Computed values

Crystal & Space group & Theory & Result \\
\hline
GdZrN2 & R-3m & r2SCAN & unit cell volume (hexagonal axes) 161.3 Å³; number of atoms in the cell 12; volume per atom 13.44 Å³ \\
AgAlClBr3 & P1 & r2SCAN & unit cell volume (6 atoms) 190.9 Å³ \\
LaMgSiPS6 & R3 & r2SCAN & unit cell volume (hexagonal axes, Z = 3) 738.9 Å³ \\
Mg$_3$Mn$_3$Se$_2$Te$_4$ & P3m1, no. 156 & PBEsol & unit cell volume (12 atoms) 354.9 Å³ \\
YCuS2 & P-421m & r2SCAN+D3(BJ) & unit cell volume (Z = 2) 161.4 Å³ \\
Nb$_9$AuIn & I4mm, no. 107 & r2SCAN & unit cell volume (22 atoms) 402.2 Å³ \\
TiNi$_2$Pt & P4/mmm, no. 123 & PBEsol & unit cell volume 49.98 Å³; number of atoms in the cell 4; volume per atom 12.50 Å³ \\
Zr$_5$Al$_2$C$_3$ & R$\bar{3}$m, no. 166 & SevenNet-l3i5 (machine-learned potential) & unit cell volume (hexagonal axes) 500.4 Å³; number of atoms in the cell 30 \\
HfSiAs & P4/nmm & r2SCAN & unit cell volume 106.0 Å³; number of atoms in the cell 6 \\
TiCo$_4$Al$_8$ & I4/mmm, no. 139 & SevenNet-0 (machine-learned potential) & unit cell volume 352.2 Å³; number of atoms in the cell 26 \\
TaIrNi2 & P4/mmm & SevenNet-l3i5 (machine-learned potential) & unit cell volume 53.90 Å³; number of formula units Z 1 \\
NbRh$_2$Cu & Fm$\bar{3}$m, no. 225 & r2SCAN-L & unit cell volume (16 atoms) 231.4 Å³ \\
TlSn2Cl5 & I4/mcm & r2SCAN+rVV10 & unit cell volume (Z = 4) 868.5 Å³ \\
Sm3Ga5SiO14 & P3 & r2SCAN & unit cell volume (Z = 1) 279.0 Å³; volume per atom 12.13 Å³ \\
ScLuH2ClI3 & P3m1, trigonal & HSE06+D3 & unit cell volume (16 atoms) 374.9 Å³ \\
L12 SnNi$_3$ & - & OFR2 & unit cell volume 49.75 Å³; number of formula units Z 1 \\